Calculated properties

RPA+ on HSE06's orbitals gives interstitial Sb (Sb_{i}) diffusion in AlAs (zinc-blende, charge state -1) (remark: In r2SCAN a form with the displaced host atom further from the guest, or the host further rearranged, lies up to 0.6 eV below the lowest compact form) a migration barrier (in all three dimensions) of 0.73 eV.

r²SCAN predicts that BaCaAg2Au2 in P-3m1 has a nearest neighbours (Ag–Au) of 2.76 Å, a nearest neighbours (Ca–Ag) of 3.16 Å and a nearest neighbours (Ba–Au) of 3.58 Å.

r²SCAN predicts that BaPtZn3 in Cmcm has a field gradient Vzz (Ba) of -6.17 ×10²¹ V/m², a field gradient's asymmetry (Ba) of 0.32, a quadrupole coupling size (Ba) of 35.2 MHz and a highest NQR line (Ba) of 17.9 MHz.

MACE-MPA-0+D3(BJ) (machine-learned potential) predicts that AuGaSe2 in P42/m has a volume of 28.6 Å³ per atom.

PET-MAD-S 1.6 (machine-learned potential) predicts that Zr5W in C2/m (remark: without LO-TO splitting) has a top optical phonon of 198 cm⁻¹.

r²SCAN gives LaY2Ni3In3 in Amm2 a states at the Fermi level per eV per atom of its element (La 5d) of 0.88, a states at the Fermi level per eV per atom of its element (La 4f) of 0.12, a states at the Fermi level per eV per atom of its element (Y 4d) of 0.81, a states at the Fermi level per eV per atom of its element (Ni 3d) of 0.45, a states at the Fermi level per eV per atom of its element (In 5s) of 0.036 and a states at the Fermi level per eV per atom of its element (In 5p) of 0.64.

r2SCAN+D3(BJ)-ATM+SOC gives Pt2CdZn in P4/mmm a density of states within about 0.2 eV of the Fermi level of 0.221 states/eV per atom and a mean Fermi velocity of 10.90 10⁵ m/s.

HSE06 gives Na2Ni2ZrS4 in P-1 a theoretical least direct gap of 0.73 eV.

r²SCAN predicts that CsYZnSe3 in Cmcm has an energy of formation of -1.67 eV per atom.

PET-OMAD-S (machine-learned potential) predicts that LaScCu2 in Fm-3m has a longitudinal speed of sound in a polycrystal of 3.638 km/s, a transverse speed of sound in a polycrystal of 1.251 km/s and an elastic Debye temperature of 155.7 K.

the RPA on formation and cohesion (on r2SCAN's orbitals) gives CaGaGeH in P3m1 a cohesive energy by the RPA of 3.08 eV per atom and a formation energy by the RPA of -0.46 eV per atom.

CHGNet 0.3.0+D3(BJ) (machine-learned potential) predicts that Sn2S3Se in P-1 (-0.8% equibiaxial strain in (100)) has a lowest optical phonon at the zone centre (negative if imaginary) of 40.62 cm⁻¹.

r²SCAN predicts that Zr5Sn3N in P6_3/mcm has a superconducting gap of 0.082 meV, a London penetration depth of 95 nm, a coherence length of 550 nm, a Sommerfeld coefficient with phonon enhancement of 16 mJ/(K² mol of formula units), a states of both spins at Fermi level of 0.51 per eV per atom and a plasma energy of 2.5 eV.

r²SCAN predicts that Cd2OS in Cmc2_1 has a mean Bader basin volume (Cd) of 17.8 Å³, a mean Bader basin volume (O) of 14.8 Å³ and a mean Bader basin volume (S) of 25.6 Å³.

r²SCAN gives PdPtF6 in R-3 a density of 6.58 g/cm³, an energy above competing phases of -94 meV/atom and a cohesive energy of 3.41 eV/atom.

HISS predicts that TaWMo2S8 in P3m1 has a theoretical band gap of 0.00 eV.